First-principles data

When RbZnBr3 in P63/mmc is calculated with RPBE, the unit cell volume (10 atoms) is 334.0 Å³ and the volume per atom is 33.40 Å³. We ran PBEsol on SnGeO4 in P-421m and found that its volume of the unit cell is 129.4 Å³, its number of atoms in the cell is 12 and its volume per atom is 10.78 Å³. When CsAu2UI8 in C2/m is calculated with r²SCAN+rVV10, the cell volume is 1015 Å³ and the number of formula units Z is 2. We ran r2SCAN on Cs5S2Cl in P212121 and found that its volume of the unit cell is 1333 Å³ and its number of atoms in the cell is 32. When tetragonal O6 P1 Pb2 Sc1 in P4/mmm, no. 123 is calculated with PET-OMat-S (machine-learned potential), the unit cell volume (Z = 1) is 124.0 Å³. We ran PET-OMat-S (machine-learned potential) on PtTeSe in Pmn21 and found that its cell volume (6 atoms) is 142.7 Å³. We ran r2SCAN on Y3Ru2Au in P4/mmm and found that its volume of the conventional unit cell (Z = 1) is 124.1 Å³. We ran PBE on Ta3MnGa2C in Fd-3m and found that its cell volume (Z = 16) is 1580 Å³. We ran MACE-MPA-0 (machine-learned potential) on trigonal Mg1 Se3 Zn2 in P3m1, no. 156 and found that its cell volume V (6 atoms) is 149.3 Å³. When BaCuTeF in P4/nmm is calculated with PBE, the volume of the unit cell is 187.5 Å³ and the number of atoms in the cell is 8. We ran r²SCAN+U on tetragonal dysprosium chromate (DyCrO4) in I4122, no. 98 and found that its cell volume V (Z = 4) is 314.6 Å³ and its volume per atom is 13.11 Å³. When tetragonal Ba1 Ca3 H4 Mg4 P4 in I4mm, no. 107 is calculated with r2SCAN, the conventional cell volume is 598.7 Å³ and the number of formula units Z is 2. When monoclinic Ba6 Br3 Cl1 Pt2 in C2/m, no. 12 is calculated with r²SCAN+rVV10, the volume of the unit cell is 854.9 Å³ and the number of formula units Z is 2. We ran r2SCAN on tetragonal Cu9 Nd1 Sn4 in I4/mcm, no. 140 and found that its unit cell volume (56 atoms) is 902.2 Å³ and its volume per atom is 16.11 Å³. We ran SOGGA on Nb4Ni in Fmmm and found that its cell volume is 318.4 Å³, its number of atoms in the cell is 20 and its volume per atom is 15.92 Å³. When AuPdIn2 in Pm is calculated with N12, the unit-cell volume is 76.84 Å³, the number of atoms in the cell is 4 and the volume per atom is 19.21 Å³.